Simulation summary

formula & symmetry & functional & result \\
\hline
B$_{2}$CaS$_{4}$ & P2$_{1}$/c & DFT-r2SCAN & m$_{h}$* (6° from c) 0.81 m0; b-axis hole effective mass 6.5 m0; effective mass of holes at 6° to the bc-plane normal 6.9 m0 \\
BaSr$_{5}$Te$_{6}$ & C2/m & r²SCAN+rVV10 & b-axis hole effective mass 0.66 m0; hole effective mass along a direction 5° from [101] 0.67 m0; hole effective mass along a direction 5° from [10$\bar{1}$] 0.68 m0 \\
ClLiMoO$_{4}$V & P2$_{1}$/m & r²SCAN+U & b-axis hole effective mass 7.6 m0; hole effective mass along a direction 4° from [101] 35 m0 \\
NaAgPtF6 & P-31c & DFT-r2SCAN & m* of holes parallel to the (001) plane 4.2 m0; effective hole mass along the crystallographic c axis 2.6 m0 \\
CeN$_{2}$Na$_{2}$ & P$\bar{3}$m1 & r²SCAN+rVV10 & m* of holes parallel to the (001) plane 1.4 m0; effective hole mass along the crystallographic c axis 3.2 m0 \\
ordered Cd$_{0.5}$Zn$_{0.5}$S & Pna2$_{1}$ & DFT-r2SCAN & hole effective mass along the a axis 1.0 m0; b-axis hole effective mass 1.1 m0; effective hole mass along the crystallographic c axis 1.5 m0 \\
O$_{4}$SeSr & I4$_{1}$/a & DFT-r2SCAN & m* of holes parallel to the (001) plane 8.8 m0; effective hole mass along the crystallographic c axis 8.8 m0 \\
FeSbO2F2 & C2/c & r²SCAN+U & m$_{h}$* (24° from c) 0.87 m0; effective mass of holes at 24° to the bc-plane normal 2.2 m0; b-axis hole effective mass 21 m0 \\
RbIn(SO4)2 & C2/m & DFT-r2SCAN & b-axis hole effective mass 2.7 m0; m* of holes at 20° from the a-axis 4.7 m0; m* of holes at 20° from the normal to (001) 18 m0 \\
Cu$_{2}$HfK$_{2}$S$_{4}$ & C2/m & DFT-r2SCAN & b-axis hole effective mass 0.38 m0; hole effective mass along the a axis 1.4 m0 \\
BeHfS$_{5}$Sr$_{2}$ & Cmc2$_{1}$ & DFT-r2SCAN & effective hole mass along the crystallographic c axis 1.2 m0; hole effective mass along the a axis 1.5 m0; b-axis hole effective mass 2.0 m0 \\
C$_{15}$H$_{22}$AlNO & P$\bar{1}$ & r²SCAN+rVV10 & m* of holes at 2° from the a-axis 3.3 m0; hole effective mass perpendicular to the ab plane 37 m0 \\
Pa(SO4)2I & P-3m1 & DFT-r2SCAN & m* of holes parallel to the (001) plane 10 m0; effective hole mass along the crystallographic c axis 3.9 m0 \\
KLi$_{6}$O$_{6}$Sb & R$\bar{3}$m & DFT-r2SCAN & m* of holes parallel to the (001) plane 1.4 m0; effective hole mass along the crystallographic c axis 4.7 m0 \\
La3SbS6 & Cmc21 & r²SCAN+rVV10 & effective hole mass along the crystallographic c axis 1.9 m0; b-axis hole effective mass 5.0 m0; hole effective mass along the a axis 5.7 m0 \\
GeS$_{4}$Sr$_{3}$ & Pmmm & r²SCAN+rVV10 & b-axis hole effective mass 0.22 m0; hole effective mass along the a axis 2.5 m0; effective hole mass along the crystallographic c axis 3.9 m0 \\